Computed values

According to r2SCAN+rVV10, AuBa$_4$Sb$_2$ (R$\bar{3}$m) has a colour CIELAB (L*) of 68, a colour CIELAB (a*) of -1, a colour CIELAB (b*) of -11 and a colour CIELAB (C*) of 11.
According to r²SCAN, GaNiCoFe (F$\bar{4}$3m) has a colour CIELAB (L*) of 77, a colour CIELAB (a*) of 4, a colour CIELAB (b*) of -9 and a colour CIELAB (C*) of 10.